{"compound": "monoclinic SrLaVTcO6", "space_group": "Pc", "method": "r2SCAN+U", "volume of the unit cell (20 atoms) [Å³]": 244.8}
{"compound": "hexagonal NiAl7", "space_group": "P-6m2", "method": "EAM (force field)", "remark": "doubtful: it relaxed to a cell whose proportions differ from the given one's by over 8%", "conventional cell volume [Å³]": 125.1, "number of formula units Z": 1}
{"compound": "wurtzite InP", "space_group": "P63mc", "method": "SevenNet-l3i5 (machine-learned potential)", "volume of the conventional unit cell (Z = 2) [Å³]": 105.8, "volume per atom [Å³]": 26.46}
{"compound": "Cu2RhAl3", "space_group": "Cmmm", "method": "DFT (r2SCAN)", "conventional cell volume (12 atoms) [Å³]": 156.3, "volume per atom [Å³]": 13.03}
{"compound": "Ca4PBr5", "space_group": "C2/m", "method": "r2SCAN+rVV10", "conventional cell volume (20 atoms) [Å³]": 598.0}
{"compound": "cubic TaCrRu2", "space_group": "Fm-3m", "method": "DFT (r2SCAN)", "unit-cell volume (16 atoms) [Å³]": 235.7, "volume per atom [Å³]": 14.73}
{"compound": "eta2-CuAl", "space_group": "C2/m", "method": "DFT (PBEsol)", "volume of the unit cell [Å³]": 272.2, "number of formula units Z": 10}
{"compound": "InGaO2", "space_group": "R-3m", "method": "DFT (PBEsol)", "cell volume V (hexagonal axes) [Å³]": 151.7, "number of atoms in the cell": 12}
{"compound": "monoclinic Cu2InSe3", "space_group": "Cc", "method": "r2SCAN+rVV10", "unit cell volume (Z = 4) [Å³]": 543.4, "volume per atom [Å³]": 22.64}
{"compound": "Mo3Pd13", "space_group": "Amm2", "method": "DFT (r2SCAN)", "unit-cell volume (Z = 2) [Å³]": 477.4}
{"compound": "tetragonal ZnAg3Zr4Bi4", "space_group": "I4mm", "method": "DFT (PBEsol)", "volume of the conventional unit cell (Z = 2) [Å³]": 543.8, "volume per atom [Å³]": 22.66}
{"compound": "rhombohedral LiMnF3", "space_group": "R3", "method": "DFT (r2SCAN)", "unit-cell volume (hexagonal axes, Z = 24) [Å³]": 1328}
{"compound": "NaSi3BO8", "space_group": "P-1", "method": "PBE+D3", "volume of the unit cell (Z = 2) [Å³]": 297.2, "volume per atom [Å³]": 11.43}
{"compound": "trigonal Cs3Bi2Br9", "space_group": "P-3m1", "method": "optB86b-vdW", "cell volume V [Å³]": 532.1, "number of formula units Z": 1, "volume per atom [Å³]": 38.01}
{"compound": "hexagonal GdHS", "space_group": "P6_3/mmc", "method": "DFT (PBE)", "conventional cell volume [Å³]": 94.20, "number of formula units Z": 2}
{"compound": "filled skutterudite CeFe4Sb12", "method": "DFT (r2SCAN)", "unit cell volume (Z = 2) [Å³]": 762.6}
{"compound": "SrZn3O4", "space_group": "Pm-3m", "method": "vdW-DF-C09", "cell volume [Å³]": 95.18, "number of formula units Z": 1, "volume per atom [Å³]": 11.90}
{"compound": "Mn3Fe8O16", "space_group": "Ama2", "method": "r2SCAN+U", "unit cell volume [Å³]": 1191, "number of atoms in the cell": 108, "volume per atom [Å³]": 11.03}
{"compound": "Li5AgIn2Al4Se12", "space_group": "I-4", "method": "DFT (PBEsol)", "unit cell volume [Å³]": 1154, "number of atoms in the cell": 48}
{"compound": "orthorhombic Hf5ZrRu6", "space_group": "Cmmm", "method": "PET-OMat-S (machine-learned potential)", "cell volume [Å³]": 410.9, "number of atoms in the cell": 24}
{"compound": "triclinic C2H9B3Cl2N4", "space_group": "P-1", "method": "r2SCAN+rVV10", "unit cell volume (80 atoms) [Å³]": 840.8}
{"compound": "tetragonal Cr3ZnFe8O16", "space_group": "P-4m2", "method": "PBE+U", "cell volume [Å³]": 316.1, "number of atoms in the cell": 28}
{"compound": "Zr5C", "space_group": "R-3m", "method": "DFT (PBEsol)", "conventional cell volume (hexagonal axes, 18 atoms) [Å³]": 354.1}
{"compound": "triclinic ZrSeSI2", "space_group": "P-1", "method": "r2SCAN+rVV10", "unit cell volume [Å³]": 317.8, "number of formula units Z": 2}